Simulation summary

When Cd6Te2S3Se in Cm, monoclinic is calculated with vdW-DF, the unit cell volume is 765.2 Å³, the number of formula units Z is 2 and the volume per atom is 31.88 Å³.

We ran r2SCAN on L10 MnPt and found that its volume of the conventional unit cell is 29.38 Å³, its number of atoms in the cell is 2 and its volume per atom is 14.69 Å³.

We ran PET-OMat-S (machine-learned potential) on ScGa2Al3N6 in Cm and found that its unit-cell volume (Z = 2) is 279.2 Å³ and its volume per atom is 11.64 Å³.

When Ba2Bi2O7 in C2/m, monoclinic is calculated with r2SCAN, the unit cell volume is 477.3 Å³ and the number of formula units Z is 2.

We ran r2SCAN+rVV10 on La2Mg2Te5 in P-4m2, tetragonal and found that its unit cell volume is 624.1 Å³ and its number of atoms in the cell is 18.

When CdSn2Se3 in I4/mmm, tetragonal is calculated with SCAN, the volume of the conventional unit cell (Z = 2) is 311.9 Å³ and the volume per atom is 25.99 Å³.

When CdS in R3m is calculated with PET-OMAD-S+D3(BJ) (machine-learned potential), the cell volume V (hexagonal axes, 30 atoms) is 721.1 Å³.

When MgB2N2 in R-3m, rhombohedral is calculated with r2SCAN, the cell volume (hexagonal axes) is 108.2 Å³, the number of formula units Z is 3 and the volume per atom is 7.210 Å³.

When Hf2PdN in Cmcm, orthorhombic is calculated with PBEsol, the cell volume (Z = 4) is 234.5 Å³ and the volume per atom is 14.65 Å³.

When SiGa in F-43m, cubic is calculated with PBEsol, the cell volume is 173.8 Å³ and the number of atoms in the cell is 8.

We ran SevenNet-l3i5 (machine-learned potential) on In4SbAs3 in P3m1 and found that its cell volume V is 250.0 Å³ and its number of atoms in the cell is 8.

When Ca2ZrHfO6 in Fm-3m is calculated with PBEsol, the cell volume is 543.9 Å³ and the number of formula units Z is 4.

When NbSiC2 in Pmn21, orthorhombic is calculated with r2SCAN, the cell volume V is 97.44 Å³, the number of atoms in the cell is 8 and the volume per atom is 12.18 Å³.

We ran PET-MAD-S 1.6 (machine-learned potential) on Cd3HgSeTe3 in R3m, rhombohedral and found that its volume of the conventional unit cell (hexagonal axes) is 808.7 Å³, its number of atoms in the cell is 24 and its volume per atom is 33.69 Å³.

We ran PBE on Na2LaIO6 in P21, monoclinic and found that its unit cell volume (Z = 2) is 279.0 Å³.

When MgIrCoAl in F-43m is calculated with PET-OMat-S (machine-learned potential), the unit cell volume is 216.0 Å³, the number of formula units Z is 4 and the volume per atom is 13.50 Å³.

When RbNaSnS2 in Pnma, orthorhombic is calculated with r2SCAN+rVV10, the volume of the unit cell (Z = 4) is 583.8 Å³.

When Zr2S in P63/mmc, hexagonal is calculated with LDA, the volume of the unit cell (6 atoms) is 115.3 Å³.

When TaMoSi in Cmcm, orthorhombic is calculated with r2SCAN, the volume of the conventional unit cell (12 atoms) is 187.4 Å³.

We ran rSCAN on cubic SrTiO3 in Pm-3m and found that its unit cell volume (Z = 1) is 59.70 Å³ and its volume per atom is 11.94 Å³.

We ran HSE06 on Zr10PdPt in C2/m, monoclinic and found that its conventional cell volume (Z = 2) is 513.6 Å³.

When MgCd4ZnO6 in Pm, monoclinic is calculated with PBEsol0, the unit cell volume (12 atoms) is 209.7 Å³ and the volume per atom is 17.48 Å³.

We ran r2SCAN on Gd3FeO6 in Cmc21, orthorhombic and found that its unit cell volume is 554.8 Å³ and its number of atoms in the cell is 40.

When Heusler Co2ZnGe is calculated with MACE-MPA-0 (machine-learned potential), the cell volume is 189.9 Å³ and the number of formula units Z is 4.